First-principles data

BiCsGeS4 [P21/c]; vdW-DF3-opt2; conventional cell volume 785.7 Å³; number of formula units Z 4
Mg3Cd2ZnTe6 [P3m1]; GGA-PBEsol; volume of the unit cell 392.6 Å³; number of formula units Z 1
cadmium manganese telluride Cd3MnTe4 [Pmm2]; r²SCAN; unit-cell volume (8 atoms) 274.8 Å³
K2NiF4-type potassium tetrafluoromanganate(II); GGA-PBEsol; conventional cell volume 226.8 Å³; number of formula units Z 2; volume per atom 16.20 Å³
potassium lanthanum antimonide KLaSb [Imm2]; GGA-PBE; volume of the conventional unit cell 444.0 Å³; number of atoms in the cell 12; volume per atom 37.00 Å³
CaIrGe3 [I4mm]; r²SCAN+SOC; unit-cell volume 194.8 Å³; number of formula units Z 2; volume per atom 19.48 Å³
Mg-Ru-Ir-Al compound MgRuIrAl [F-43m]; LDA; cell volume V (Z = 4) 216.2 Å³
potassium mercury phosphide K4HgP2 [R-3m]; GGA-PBEsol; cell volume (hexagonal axes) 732.9 Å³; number of formula units Z 3
Ti-Co compound TiCo8 [C2/m]; GGA-PBEsol; volume of the conventional unit cell (Z = 2) 193.4 Å³; volume per atom 10.74 Å³
Zr7ScPb8 [Cm]; PET-OMAD-S (machine-learned potential); unit cell volume (Z = 2) 766.8 Å³; volume per atom 23.96 Å³
PrLaH2Cl4 [P-6m2]; r²SCAN+rVV10; volume of the unit cell (Z = 1) 177.9 Å³
barium yttrium gallium sulfide BaYGaS4 [P21/m]; r²SCAN+rVV10; conventional cell volume (14 atoms) 342.9 Å³
Mn-Co-Al compound MnCo5Al6 [Cmmm]; r²SCAN; conventional cell volume 281.8 Å³; number of atoms in the cell 24; volume per atom 11.74 Å³
YThN2 [P4/mmm]; r²SCAN+SOC; cell volume V (Z = 1) 64.36 Å³
tantalum molybdenum boride TaMoB4 [P-6m2]; GGA-PBE; volume of the unit cell (Z = 2) 114.2 Å³
NaO [P-6m2]; GGA-PBEsol; volume of the conventional unit cell (4 atoms) 51.16 Å³; volume per atom 12.79 Å³
cobalt nickel bromide CoNiBr4 [C2/m]; rev-vdW-DF2; unit cell volume 279.6 Å³; number of atoms in the cell 12
hcp cadmium metal [P63/mmc]; LDA; unit cell volume 39.00 Å³; number of atoms in the cell 2
ordered TiTe0.25S0.75 [P-6m2]; PBE+U; unit cell volume 135.8 Å³; number of atoms in the cell 8
hafnium titanium nickel silicide HfTiNiSi3 [Pm]; r²SCAN; conventional cell volume 88.97 Å³; number of atoms in the cell 6
Cr2SnSe5 [C2]; r²SCAN+rVV10; conventional cell volume 1424 Å³; number of formula units Z 8
Bi2Ge3Se6 [C2/m]; r²SCAN+D4; conventional cell volume 1167 Å³; number of formula units Z 4; volume per atom 26.53 Å³
Fe-Pt-Ni compound Fe2Pt3Ni7 [C2/m]; r²SCAN; volume of the conventional unit cell (Z = 2) 291.1 Å³; volume per atom 12.13 Å³
potassium calcium gold antimonide KCaAu2Sb2 [P-3m1]; r²SCAN+rVV10; unit cell volume (Z = 1) 170.2 Å³